At the PET-OMat-S (machine-learned potential) level, MgBeSn2P2As2 (P1) (+1% biaxial strain in the (001) plane) shows a minimum optical phonon frequency ω_min at the Γ point (imaginary modes negative) of 77.59 1/cm. According to hybrid DFT (HSE06), Ta2Nb (Fd-3m) has a minimum optical phonon frequency ω_min at the Γ point (imaginary modes negative) of -77.28 1/cm. At the DFT (PBEsol) level, NiCu2 (P-3m1) (+1.5% uniaxial strain along [11-20]) shows a minimum optical phonon frequency ω_min at the Γ point (imaginary modes negative) of 108.2 1/cm. According to DFT (PBEsol), W2TaN3 (R32) has a minimum optical phonon frequency ω_min at the Γ point (imaginary modes negative) of 144.5 1/cm, a phonon-limited in-plane resistivity ρ_ab at 300 K of 24.04 μΩ-cm, a phonon-induced electrical resistivity in the c direction at 300 K of 20.73 μΩ-cm, a dimensionless electron–phonon coupling λ_el-ph of 1.024 and an electronic mean free path at T = 300 K of 3.166 nm. According to hybrid DFT (HSE06), ZnBaTe2O7 (Ama2) (-3% biaxial strain in the (001) plane, other dimensions held) has a minimum optical phonon frequency ω_min at the Γ point (imaginary modes negative) of 58.83 1/cm. At the PET-OMAD-S (machine-learned potential) level, Ta2NbMo3 (R-3m) shows a minimum optical phonon frequency ω_min at the Γ point (imaginary modes negative) of 119.2 1/cm. At the DFT (PBEsol) level, Cd7S4Te3 (R3m) shows a minimum optical phonon frequency ω_min at the Γ point (imaginary modes negative) of 17.71 1/cm, a κ_l,avg (300 K) of 2.691 W/(m K), a κ_lat ⊥ c at 300 K of 2.971 W/(m K), a phonon thermal conductivity along the c-axis at 300 K of 2.129 W/(m K) and an isotopically pure lattice thermal conductivity κ_pure at 300 K, averaged over x, y and z of 2.735 W/(m K). At the EAM (force field) level, α′-FeCo (-1% biaxial strain in the (111) plane) shows a minimum optical phonon frequency ω_min at the Γ point (imaginary modes negative) of 282.8 1/cm. At the DFT (r2SCAN) level, Ba3Ti2SnO9 (P-3m1) shows a minimum optical phonon frequency ω_min at the Γ point (imaginary modes negative) of -33.45 1/cm. At the PET-OMat-S (machine-learned potential) level, Hf6MoWCo4 (I4/mmm) shows a minimum optical phonon frequency ω_min at the Γ point (imaginary modes negative) of 60.21 1/cm. According to DFT (PBEsol), Au2Pt2Mo (P-3m1) (-1% uniaxial strain along [1-100]) has a minimum optical phonon frequency ω_min at the Γ point (imaginary modes negative) of 31.61 1/cm. At the DFT (PBEsol) level, Mg3ZnO4 (C2/m) (at 1.5 GPa) shows a minimum optical phonon frequency ω_min at the Γ point (imaginary modes negative) of 155.7 1/cm, a κ_l,avg (300 K) of 14.64 W/(m K) and an isotopically pure lattice thermal conductivity κ_pure at 300 K, averaged over x, y and z of 15.25 W/(m K). According to PET-OMat-S (machine-learned potential), Na3AuTe2 (R-3c) has a minimum optical phonon frequency ω_min at the Γ point (imaginary modes negative) of 40.25 1/cm. At the PET-MAD-S 1.6 (machine-learned potential) level, NbIr3 (Pm-3m) (+3% uniaxial strain along [110]) shows a minimum optical phonon frequency ω_min at the Γ point (imaginary modes negative) of 104.6 1/cm. At the DFT (r2SCAN) level, TaCs3Se2Po2 (Fmm2) shows a minimum optical phonon frequency ω_min at the Γ point (imaginary modes negative) of 25.85 1/cm. According to hybrid DFT (HSE06), Zn5HgS4Te2 (R3) (+1.5% shear strain between [11-20] and [0001]) has a minimum optical phonon frequency ω_min at the Γ point (imaginary modes negative) of 42.44 1/cm.